Task: estimate the DFT (r2SCAN) result for AuCdSb (space group F-43m, no. 216).
Answer: volume of the unit cell (Z = 4) 288.1 Å³

Task: estimate the DFT-PBE result for ZrNiGe (space group P63mc, no. 186).
Answer: volume of the unit cell 96.72 Å³ and number of atoms in the cell 6

Q: What does DFT (r2SCAN) give for PdAu2Zn2 (space group R-3m, no. 166)?
A: The volume of the unit cell (hexagonal axes) is 231.8 Å³ and the number of formula units Z is 3.

Task: estimate the r2SCAN+rVV10 result for Sn2SeS3 (space group R-3m).
Answer: volume of the unit cell (hexagonal axes, 36 atoms) 871.9 Å³ and volume per atom 24.22 Å³

Q: What does DFT (r2SCAN) give for NaSrScF6 (space group P-31c, no. 163)?
A: The volume of the unit cell is 278.3 Å³, the number of formula units Z is 2 and the volume per atom is 15.46 Å³.

Q: What does BLYP give for 413 MAX phase AlTi4N3?
A: The volume of the unit cell is 187.8 Å³ and the number of atoms in the cell is 16.

Task: estimate the DFT (r2SCAN) result for YPtAs-type BaPtAs.
Answer: volume of the unit cell (Z = 4) 312.5 Å³

Task: estimate the DFT-PBEsol result for K2InGaH4 (space group Amm2).
Answer: volume of the unit cell (16 atoms) 308.7 Å³

Q: What does PET-OMat-S (machine-learned potential) give for GdCuSTe (space group R-3m, no. 166)?
A: The volume of the unit cell (hexagonal axes) is 581.9 Å³ and the number of formula units Z is 6.

Task: estimate the SevenNet-l3i5 (machine-learned potential) result for Rb2O (space group R-3m, no. 166).
Answer: volume of the unit cell (hexagonal axes) 603.5 Å³ and number of formula units Z 6

Task: estimate the MS-B86bl result for Y3Ru4Sb (space group C2/m, no. 12).
Answer: volume of the unit cell 297.3 Å³ and number of atoms in the cell 16

Task: estimate the DFT (r2SCAN) result for Na3Cr2SbS6 (space group C2/m, no. 12).
Answer: volume of the unit cell 468.0 Å³ and number of atoms in the cell 24

Q: What does DFT (r2SCAN) give for ZrBr2 (space group Fm-3m, no. 225)?
A: The volume of the unit cell (Z = 4) is 304.2 Å³.

Q: What does PBE+D3(BJ) give for ordered ZrS1.5Te0.5 (space group P3m1, no. 156)?
A: The volume of the unit cell is 140.0 Å³ and the number of atoms in the cell is 6.

Q: What does DFT-PBEsol give for CaSF6 (space group C2, no. 5) (remark: doubtful)?
A: The volume of the unit cell (16 atoms) is 227.4 Å³ and the volume per atom is 14.21 Å³.

Q: What does HSE06+D3 give for Lu2CCl2 (space group R-3m)?
A: The volume of the unit cell (hexagonal axes) is 310.9 Å³ and the number of atoms in the cell is 15.

Task: estimate the rev-vdW-DF2 result for ZnCdSnO3 (space group P4mm, no. 99).
Answer: volume of the unit cell 192.0 Å³ and number of atoms in the cell 12

Q: What does revTPSS give for CuAu-ordered CuInS2?
A: The volume of the unit cell (4 atoms) is 85.65 Å³.

Task: estimate the SevenNet-0 (machine-learned potential) result for CsPdCl3 (space group C2/m, no. 12) (remark: doubtful: it relaxed to a cell whose proportions differ from the given one's by over 8%).
Answer: volume of the unit cell (Z = 4) 723.2 Å³

Q: What does DFT-PBE give for SbBN2 (space group P3m1, no. 156)?
A: The volume of the unit cell (4 atoms) is 44.74 Å³.

Task: estimate the PET-OMat-S (machine-learned potential) result for Cu3Au-type Pt3Zn.
Answer: volume of the unit cell 60.59 Å³, number of atoms in the cell 4 and volume per atom 15.15 Å³

Q: What does DFT-PBEsol give for Nb3MoCN2 (space group I4mm, no. 107)?
A: The volume of the unit cell (14 atoms) is 163.0 Å³.

Q: What does PBE+D4 give for SrCaSbI (space group P4/mmm, no. 123)?
A: The volume of the unit cell is 139.8 Å³ and the number of formula units Z is 1.

Q: What does DFT (r2SCAN) give for ZrTc2 (space group P63/mmc)?
A: The volume of the unit cell is 204.0 Å³ and the number of formula units Z is 4.

Task: estimate the DFT (r2SCAN) result for Ti3Au4In (space group P4/mmm, no. 123).
Answer: volume of the unit cell 141.0 Å³ and number of atoms in the cell 8

Q: What does EAM (force field) give for AuPd3 (space group I4/mmm, no. 139)?
A: The volume of the unit cell (Z = 2) is 122.2 Å³.

Task: estimate the DFT (r2SCAN) result for Ta6GaAl (space group P-6m2, no. 187).
Answer: volume of the unit cell 139.6 Å³, number of formula units Z 1 and volume per atom 17.45 Å³

Q: What does DFT-PBEsol give for TiCuAl2 (space group P4/mmm, no. 123)?
A: The volume of the unit cell (4 atoms) is 57.19 Å³ and the volume per atom is 14.30 Å³.

Task: estimate the DFT (r2SCAN) result for Ca3In2O6 (space group Pmc21, no. 26).
Answer: volume of the unit cell 583.4 Å³ and number of formula units Z 4

Task: estimate the MACE-MPA-0 (machine-learned potential) result for Zr2VCoH6 (space group Amm2, no. 38).
Answer: volume of the unit cell (Z = 2) 166.7 Å³

Task: estimate the hybrid DFT (HSE06) result for Ag2In (space group C2/c, no. 15).
Answer: volume of the unit cell (Z = 4) 231.0 Å³

Task: estimate the hybrid DFT (HSE06) result for MgGa2HfO6 (space group R3, no. 146).
Answer: volume of the unit cell (hexagonal axes) 314.0 Å³, number of atoms in the cell 30 and volume per atom 10.47 Å³